{"formula": "orthorhombic Ga2NiSc", "sg": "Cmcm, #63", "xc": "r²SCAN", "width of hyperbolic range [eV]": 0.00, "mean interband ε2 from 800 to 2500 nm": 26}
{"formula": "Ce6TaO12", "sg": "R-3", "xc": "r2SCAN+U", "mean Bader charge (Ce) [e]": 2.19, "mean Bader charge (Ta) [e]": 3.01, "mean Bader charge (O) [e]": -1.35}